DFT results

MACE-MPA-0 (machine-learned potential) gives PtPd2NiSi4 (space group Pm) a volume of the conventional unit cell of 114.0 Å³, a number of atoms in the cell of 8 and a volume per atom of 14.25 Å³.
PET-MAD-S 1.6 (machine-learned potential) predicts that Ga$_{5}$N$_{4}$As (space group Cm) has a volume of the conventional unit cell (Z = 2) of 261.9 Å³.
r2SCAN+rVV10 predicts that strontium perchlorate (space group C2/c) has a volume of the conventional unit cell of 543.4 Å³ and a number of atoms in the cell of 44.
PBE predicts that cerium hexaboride (space group Pm$\bar{3}$m) has a volume of the conventional unit cell of 69.79 Å³ and a number of formula units Z of 1.
LDA gives NbTi3Si4 (space group Pmmm) a volume of the conventional unit cell (Z = 1) of 113.8 Å³.
MACE-MPA-0 (machine-learned potential) gives NaLiTi4O6 (space group P-3m1) a volume of the conventional unit cell of 119.6 Å³, a number of formula units Z of 1 and a volume per atom of 9.970 Å³.
HSE06 gives ordered SrS$_{0.25}$Se$_{0.75}$ (space group P4/mmm) a volume of the conventional unit cell (8 atoms) of 240.3 Å³.
PBE predicts that RhZrTe (space group F$\bar{4}$3m) has a volume of the conventional unit cell of 259.7 Å³ and a number of formula units Z of 4.
r2SCAN predicts that Pb$_{2}$WTiO$_{6}$ (space group C2/m) has a volume of the conventional unit cell (Z = 2) of 251.2 Å³ and a volume per atom of 12.56 Å³.
r2SCAN+rVV10 predicts that CdSnSb2 (space group I-42d) has a volume of the conventional unit cell of 550.4 Å³, a number of atoms in the cell of 16 and a volume per atom of 34.40 Å³.
PBEsol gives Zr$_{2}$TaNb$_{5}$O$_{12}$ (space group P1) a volume of the conventional unit cell (20 atoms) of 276.2 Å³ and a volume per atom of 13.81 Å³.
r2SCAN+rVV10 predicts that MoHfSe4 (space group P-3m1) has a volume of the conventional unit cell (Z = 2) of 271.9 Å³.
r2SCAN+rVV10 gives pyrite-type palladium diarsenide a volume of the conventional unit cell (12 atoms) of 216.6 Å³.
r2SCAN predicts that Ba2CaAg2CuF14 (space group C2/c) has a volume of the conventional unit cell of 1125 Å³ and a number of atoms in the cell of 80.
CHGNet 0.3.0 (machine-learned potential) predicts that nickel(II) chromate (space group Cmcm) (remark: doubtful: the cell may not be fully relaxed) has a volume of the conventional unit cell of 290.8 Å³ and a number of atoms in the cell of 24.
r2SCAN predicts that Na$_{3}$GeTaSi$_{3}$O$_{12}$ (space group Cc) has a volume of the conventional unit cell (Z = 4) of 972.0 Å³.
r2SCAN predicts that vacancy-ordered double perovskite Cs2PdBr6 (space group Fm-3m) has a volume of the conventional unit cell (Z = 4) of 1249 Å³.
r2SCAN predicts that LiSmMnO$_{4}$ (space group I4mm) has a volume of the conventional unit cell (Z = 2) of 157.4 Å³ and a volume per atom of 11.24 Å³.
HSE06 gives Mn$_{5}$Fe (space group Cmmm) a volume of the conventional unit cell of 197.5 Å³ and a number of atoms in the cell of 12.
r2SCAN predicts that Y$_{4}$Ru$_{3}$ (space group I$\bar{4}$3m) has a volume of the conventional unit cell (Z = 2) of 304.9 Å³.
rev-vdW-DF2 predicts that TiPt2SSe5 (space group Cm) has a volume of the conventional unit cell of 380.5 Å³ and a number of formula units Z of 2.
r2SCAN predicts that Sc2Cu2Al2InSn (space group Cmmm) has a volume of the conventional unit cell of 284.3 Å³ and a number of formula units Z of 2.
optB88-vdW gives SnS$_{2}$O$_{6}$ (space group P$\bar{3}$m1) a volume of the conventional unit cell (Z = 1) of 135.5 Å³.
LDA gives KLiTa$_{2}$O$_{6}$ (space group R3) a volume of the conventional unit cell (hexagonal axes, 30 atoms) of 353.0 Å³ and a volume per atom of 11.77 Å³.